Computed values

MnK2P2S6 in P21/c, monoclinic | r2SCAN+rVV10 | Néel transition temperature 9.1 K | magnetic ordering temperature in the mean-field approximation 29 K | asymptotic Curie temperature -31 K | bandwidth of spin-wave excitations 3.0 meV | maximum spin wave speed c_max 2.7 km s⁻¹ | minimum spin-wave velocity 0.33 km s⁻¹
W2ZnCuO8 in P1, triclinic | r2SCAN+U | Néel transition temperature 4.3 K | magnetic ordering temperature in the mean-field approximation 6.9 K | asymptotic Curie temperature -6.5 K | bandwidth of spin-wave excitations 3.9 meV | maximum spin wave speed c_max 2.9 km s⁻¹ | minimum spin-wave velocity 0.52 km s⁻¹
C12H12Br2MnN4O2 in C2/c | r2SCAN+rVV10 | Néel transition temperature 1.7 K | magnetic ordering temperature in the mean-field approximation 4.1 K | asymptotic Curie temperature -4.6 K | bandwidth of spin-wave excitations 0.45 meV | maximum spin wave speed c_max 0.43 km s⁻¹
KMnScS3 in Cmcm | r2SCAN meta-GGA | Néel transition temperature 169 K | magnetic ordering temperature in the mean-field approximation 392 K | asymptotic Curie temperature -518 K | bandwidth of spin-wave excitations 50 meV | maximum spin wave speed c_max 29 km s⁻¹
V2CSb in R-3m, rhombohedral | r2SCAN meta-GGA (remark: The state that began with all its spins parallel has lost its moments, and lies 23 meV per spin above this order in r2SCAN, which is far less than parallel spins do in the model. So its spins don't follow the model, and none of these values can be relied on) | Néel transition temperature 423 K | magnetic ordering temperature in the mean-field approximation 527 K | asymptotic Curie temperature -333 K | bandwidth of spin-wave excitations 363 meV | maximum spin wave speed c_max 110 km s⁻¹
MnCsS2 in C2/m, monoclinic | r2SCAN meta-GGA | Néel transition temperature 133 K | magnetic ordering temperature in the mean-field approximation 1180 K | asymptotic Curie temperature -1370 K
CuPd2Ti3 in Cmmm, orthorhombic | r2SCAN meta-GGA | Néel transition temperature 115 K | magnetic ordering temperature in the mean-field approximation 298 K | bandwidth of spin-wave excitations 551 meV
Mn3CsO6 in C2, monoclinic | r2SCAN+U | Néel transition temperature 45 K | magnetic ordering temperature in the mean-field approximation 124 K | asymptotic Curie temperature 42 K | bandwidth of spin-wave excitations 29 meV | maximum spin wave speed c_max 2.6 km s⁻¹
AlAuGdLi in F-43m, cubic | r2SCAN meta-GGA | Néel transition temperature 7.4 K | magnetic ordering temperature in the mean-field approximation 35 K | asymptotic Curie temperature -162 K | bandwidth of spin-wave excitations 3.9 meV | maximum spin wave speed c_max 2.6 km s⁻¹
FeGeF6 in P-1, triclinic | r2SCAN+U | Néel transition temperature 2.9 K | magnetic ordering temperature in the mean-field approximation 4.5 K | asymptotic Curie temperature -6.3 K | bandwidth of spin-wave excitations 0.70 meV | maximum spin wave speed c_max 0.44 km s⁻¹ | minimum spin-wave velocity 0.10 km s⁻¹
Pb2NiWO6 in Fm-3m | r2SCAN+U | Néel transition temperature 36 K | magnetic ordering temperature in the mean-field approximation 49 K | asymptotic Curie temperature -54 K | bandwidth of spin-wave excitations 13 meV | maximum spin wave speed c_max 9.2 km s⁻¹ [observed: Pb2NiWO6 (perovskite): Néel temperature 56 K]
Mn2Si2O7 in C2/m, monoclinic | r2SCAN+U | Néel transition temperature 32 K | magnetic ordering temperature in the mean-field approximation 49 K | asymptotic Curie temperature -25 K | bandwidth of spin-wave excitations 7.1 meV | maximum spin wave speed c_max 3.2 km s⁻¹ | minimum spin-wave velocity 0.99 km s⁻¹